Simulation summary

* hexagonal BaNiZn (P6₃/mmc): PBEsol lowest optical phonon at the zone centre (negative if imaginary) 62.04 cm⁻¹, resistivity from phonons at 300 K (in the basal plane) 21.25 μΩ cm, resistivity from phonons at 300 K (along c) 24.33 μΩ cm, electron-phonon coupling constant λ 0.270, electrons' mean free path at 300 K 9.234 nm